Calculated properties

LiH (Fm-3m) was studied in DFT-PBEsol (remark: doubtful), where its direction-averaged CLTE at room temperature equals 27.63 ×10⁻⁶ K⁻¹, its Gruneisen gamma at room temperature equals 1.086, its constant-pressure heat capacity (Cp) at room temperature equals 27.58 J/(mol K) and its third-law entropy at 298.15 K equals 18.264 J/(mol K). When it is measured, the linear thermal expansion coefficient is 36.1 10⁻⁶/K (NaCl type, 293 K, true coefficient, dilatometry), the heat capacity is 27.9 J/(mol K) (298.15 K) and the standard entropy is 20 J/(mol K) (298.15 K). Within PET-OMAD-S (machine-learned potential), RhAgSc2 (P4/mmm) is found to have a direction-averaged CLTE at room temperature of 12.81 ×10⁻⁶ K⁻¹, a Gruneisen gamma at room temperature of 1.943, a constant-pressure heat capacity (Cp) at room temperature of 97.16 J/(mol K) and a third-law entropy at 298.15 K of 146.32 J/(mol K). Within PET-OMat, harmonic, at constant volume, on a structure that the potential relaxed and DFT didn't, Pt2NiAgO6 (Immm) is found to have a harmonic heat capacity at 298 K by a learned potential of 191 J/(mol K). anti-CdCl2-type caesium oxide (Cs2O) (P = 4.5 GPa) was studied in DFT-PBEsol, where its third-law entropy at 298.15 K equals 128.94 J/(mol K). As measured, Cs2O (hexagonal, R-3m) at ambient pressure has a standard entropy of 146.9 J/(mol K) (298 K). NbTa2Br7 (I4/mmm) was studied in r²SCAN+D4, harmonic, at constant volume, where its harmonic heat capacity at 298 K by r2SCAN equals 238 J/(mol K). ordered LiI0.5Cl0.5 (P-4m2) was studied in PBEsol, harmonic, where its edge ratio ν_high/ν_low of the lowest-frequency vibrational band gap calculated with PBEsol (1 if no gap opens) equals 1.78, its harmonic ZPVE at the GGA-PBEsol level equals 35.7 meV per atom and its vibrational entropy at 298 K (PBEsol) equals 70.2 J/(mol K). Mg2C (Fm-3m) was studied in r²SCAN, quasi-harmonic to first order, at constant pressure, where its heat capacity at constant pressure at room temperature (r2SCAN) equals 60.6 J/(mol K). Within a learned potential, harmonic, at constant volume, on a structure that the potential relaxed and DFT didn't, ordered K0.5Na2.5AlF6 (R3) is found to have a harmonic heat capacity at 298 K by a learned potential of 208 J/(mol K). Within DFT-PBEsol, BeHf (Cmmm) is found to have a direction-averaged CLTE at room temperature of 7.463 ×10⁻⁶ K⁻¹, a Gruneisen gamma at room temperature of 1.226, a constant-pressure heat capacity (Cp) at room temperature of 42.20 J/(mol K) and a third-law entropy at 298.15 K of 52.76 J/(mol K). Within a learned potential, quasi-harmonic to first order, at constant pressure, on a structure that the potential relaxed and DFT didn't, Ta2SnO6 (C2/c) is found to have a heat capacity at constant pressure at 300 K by a learned potential of 173.7 J/(mol K). Within DFT-PBEsol, Cd2ZnTe3 (I-4m2) is found to have a softest optical mode frequency at q = 0 (negative if unstable) of 37.26 cm^-1, a direction-averaged CLTE at room temperature of 6.259 ×10⁻⁶ K⁻¹, a Gruneisen gamma at room temperature of 0.657, a constant-pressure heat capacity (Cp) at room temperature of 146.10 J/(mol K) and a third-law entropy at 298.15 K of 272.52 J/(mol K). Within PBEsol, harmonic, LiTlHgTe2 (I-4m2) (element: Tl) is found to have an edge ratio ν_high/ν_low of the lowest-frequency vibrational band gap calculated with PBEsol (1 if no gap opens) of 1.14, a harmonic ZPVE at the GGA-PBEsol level of 18.9 meV per atom, a vibrational entropy at 298 K (PBEsol) of 265.0 J/(mol K), a harmonic lattice specific heat at 298 K computed with the PBEsol functional of 120.5 J/(mol K) and a mean vibration frequency ⟨ω⟩ of thallium atoms with the PBEsol functional of 25 cm^-1.